With r²SCAN, we obtain for monoclinic GaPtSc2 (P21/m) a volume of the conventional unit cell of 150.2 Å³ and a number of formula units Z of 2.
With PBE, we obtain for tetragonal Pb2SnSr (P4/mmm) a volume of the conventional unit cell (Z = 1) of 125.0 Å³.
With r2SCAN+rVV10, we obtain for rhombohedral Ag2AlIO6 (R3) a volume of the conventional unit cell (hexagonal axes, 30 atoms) of 373.2 Å³ and a volume per atom of 12.44 Å³.
With MACE-MPA-0+D3(BJ) (machine-learned potential), we obtain for orthorhombic GeO3Zn (Amm2) a volume of the conventional unit cell (Z = 2) of 145.5 Å³.
Calculations on tetragonal Ge2Ta2Y (I4/mmm) with r²SCAN yield a volume of the conventional unit cell of 194.0 Å³ and a number of formula units Z of 2.
With BLYP, we obtain for tetragonal HfO4Sn (P-421m) a volume of the conventional unit cell of 160.1 Å³, a number of atoms in the cell of 12 and a volume per atom of 13.34 Å³.
Calculations on Heusler Co2SnTi with PET-OMat (a learned potential that was trained on PBE), at its own relaxed structure and not DFT's yield a volume of the conventional unit cell (Z = 4) of 225.1 Å³ and a volume per atom of 14.07 Å³.
Calculations on beta-Cl3NY2 with PET-OMAD-S (machine-learned potential) yield a volume of the conventional unit cell of 531.1 Å³ and a number of formula units Z of 4.
Calculations on Al3B5N8 (P3m1) with PBE+D3(BJ) yield a volume of the conventional unit cell of 159.2 Å³ and a number of formula units Z of 1.
With optB88-vdW, we obtain for SrTiN2 (I-42d) a volume of the conventional unit cell of 252.7 Å³ and a number of atoms in the cell of 16.
With r2SCAN+rVV10, we obtain for tetragonal Br2CdF8 (P4/mcc) a volume of the conventional unit cell (22 atoms) of 353.3 Å³.
Calculations on rhombohedral CoCu (R-3m) with r²SCAN yield a volume of the conventional unit cell (hexagonal axes, 12 atoms) of 133.0 Å³.
With SevenNet-l3i5 (machine-learned potential), we obtain for orthorhombic PdV (Pnma) a volume of the conventional unit cell of 229.8 Å³ and a number of formula units Z of 8.
With vdW-DF, we obtain for cubic GeNi2Ru (Fm-3m) a volume of the conventional unit cell (Z = 4) of 209.8 Å³.
Calculations on cubic GaN with LDA yield a volume of the conventional unit cell (Z = 4) of 88.68 Å³.
With r2SCAN+U, we obtain for tetragonal Ac2CrFeO6 (P4/mmm) a volume of the conventional unit cell of 124.3 Å³ and a number of atoms in the cell of 10.